Computed values

compound & space group & case & theory & remark & result \\
\hline
Rb1 S2 Tb1 & R$\bar{3}$m & - & HSE & 4f levels left out & theoretical band gap 3.17 eV \\
Pt3Ga5Si & C2/c & - & r²SCAN & - & states at Fermi level with spin-orbit coupling 0.37 per eV per atom \\
Ca5 Pd4 Pt1 & P4/mmm & - & r²SCAN & - & volume 21.4 Å³ per atom \\
B2 Cs1 Nb1 O6 & R$\bar{3}$m & - & GGA-PBEsol & without LO-TO splitting & highest zone-center phonon frequency 1204 cm⁻¹ \\
Cs1 Fe1 O7 P2 & P2$_{1}$/c & - & r2SCAN+U & - & elastic constant (C44) 33.7 GPa; elastic constant (C55) 43.0 GPa; elastic constant (C66) 53.5 GPa; elastic constant (C15) -1.6 GPa; elastic constant (C25) 3.5 GPa; elastic constant (C35) 2.4 GPa \\
Ru3Ir5 & Cmmm & - & r²SCAN & - & absorption of a small sphere in water (400 to 700 nm) 6.5 μm²/μm³; absorption of a small sphere in water (700 to 1350 nm) 2.0 μm²/μm³ \\
Al4 Ge3 In1 La2 & Amm2 & - & HSE & - & volume 21.5 Å³ per atom \\
Cl6 Mn1 Sb1 Tl1 & P312 & - & r2SCAN+U+rVV10 shifted to the HSE06 gap & - & onset of direct absorption at 1 per μm 3.95 eV; theoretical onset above band gap 0.14 eV; onset of direct absorption at 10 per μm 4.07 eV; direct absorption at 589 nm 0.00 per μm; efficiency of an ideal solar cell 0.5 μm thick by direct absorption 0.0 % \\
In4SeS5 & Pmmn & holes & r2SCAN+SOC & The undoped crystal's own electrons and holes change the coefficient by 10 μV/K or more up to 10¹⁹ per cm³ at 900 K, and the second set's often at heavier doping and lower temperature too. Those values hang on the gap, and on giving electrons and holes the same relaxation time. r2SCAN usually makes a gap too narrow. HSE06 gives these bands a gap of 1.27 eV & highest power factor over relaxation time (300 K) 9.3 ×10¹⁰ W/(m K² s); highest power factor over relaxation time (600 K) 22 ×10¹⁰ W/(m K² s); highest power factor over relaxation time (900 K) 29 ×10¹⁰ W/(m K² s) \\
C$_{20}$H$_{28}$CoN$_{4}$O$_{12}$ & P$\bar{1}$ & - & r2SCAN+rVV10 & - & energy above hull 133 meV/atom; cohesive energy 4.79 eV/atom; density 1.69 g/cm³ \\
9R Cu & - & - & r²SCAN & - & mean Bader charge (Cu) 0.00 e \\
Ga2 Sc5 Sn1 & I4/mcm & - & r²SCAN & - & shear modulus 47.6 GPa; Young's modulus 118 GPa; Poisson ratio 0.24; density 4.63 g/cm³; hydrostatic bulk modulus 75.6 GPa; universal anisotropy index 1.1 \\
La3Mg2Au3Al & Amm2 & - & r²SCAN & - & bulk modulus 67 GPa \\
As1 Ge1 W1 & C2/m & N$_{\mathrm{i}}^{×}$ defect, relative to the pure elements, supercell of 36 atoms & r2SCAN+D3(BJ) & - & formation energy 1.52 eV \\
Ag1 Al1 F6 In1 Tl1 & F$\bar{4}$3m & - & GGA-PBEsol & doubtful & hole mass (harmonic mean over directions) 5.766 m_e \\
Bi2 O6 Se1 & Ccce & N$_{\mathrm{O}}$ defect, 16i site at (0.16, 0.18, 0.41) & r2SCAN with HSE06 band edges & further charges may be stable & transition level above valence band (+3/-1) 1.86 eV; transition level below conduction band (+3/-1) 1.67 eV \\
Li4 O6 Tc1 Ti1 & C2 & - & r²SCAN & - & Neel temperature 17 K; mean field temperature 22 K; Curie Weiss temperature -4.5 K; magnon bandwidth 4.6 meV; fastest magnon speed 1.9 km/s; slowest magnon speed 1.0 km/s \\
Mg4 O8 Si1 Sn1 & F$\bar{4}$3m & - & rigid-ion Morse (force field) & - & volume 10.8 Å³ per atom \\
Bi2 Pt2 Sr1 & P2$_{1}$/m & - & r2SCAN+rVV10 & - & bulk modulus 86 GPa \\
Bi1 Sb1 Se2 Te1 & R3m & 2D sheet, 1L & DFT-LDA & - & cleavage energy 0.42 J/m² \\
Ir1 Sb1 Sm1 & Pnma & (101) slab, Sm-terminated, with SmIr beneath & r²SCAN & - & work function 3.12 eV \\
Hf1 Ta1 W4 & Cmmm & - & r²SCAN & - & theoretical band gap 0.00 eV \\
Cl3 Yb2 & C2/m & - & r2SCAN+rVV10 & - & nearest neighbours (Yb–Cl) 2.68 Å \\
Mo1 S4 Se2 W2 & P$\bar{6}$m2 & (0001) slab, S-terminated, with W, S and Se beneath & r2SCAN+rVV10 & - & theoretical gap at face 1.12 eV \\